DFT results

Formula & Symmetry & System & Functional & Remark & γ_surf [J m⁻²] \\
\hline
(130) Hf₂NbSn surface & Cmcm & - & DFT-r2SCAN & - & 1.82 \\
sulvanite-type Cu3VTe4 & P-43m & (100) surface, ending in half a plane of Cu over 2 Te & r2SCAN+rVV10 & - & 0.58 \\
(101̄7) Mg₃InN₃ surface & R3m & - & DFT-r2SCAN & may be polar & 1.61 \\
(001) ZrF₄ surface & P2₁/c & top layer F, then F and Zr & DFT-r2SCAN & - & 0.53 \\